First-principles data

With r2SCAN, we obtain for Ca$_3$Ga$_2$O$_6$ in I4/mmm a cell volume (22 atoms) of 268.9 Å³.
Calculations on Mg2Ta2O7 in C2/m with GAM yield a cell volume of 305.1 Å³, a number of formula units Z of 2 and a volume per atom of 13.87 Å³.